First-principles data

* sodium zinc fluoride (Na₃ZnF₆) (R3, No. 146): r2SCAN unit cell volume (hexagonal axes, Z = 3) 381.0 Å³
* wurtzite CdS: PBEsol unit cell volume 98.82 Å³, number of formula units Z 2